## ZnAl2Se3S (Cm, #8)
PET-OMat-S (machine-learned potential) results
E_form: -0.87 eV atom⁻¹